First-principles data

1. monoclinic Sc4Mn4Si3Ge (space group No. 6): HSEsol calculated band gap Eg 0.00 eV
2. monoclinic Ba6SbB3S12 (space group No. 14): r2SCAN0 calculated band gap Eg 4.30 eV
3. triclinic Li2PaWO6 (space group No. 2): hybrid DFT (HSE06) calculated band gap Eg 1.07 eV
4. orthorhombic RbLi2I3 (space group No. 44): DD-r2SCANH with spin-orbit coupling calculated band gap Eg 5.92 eV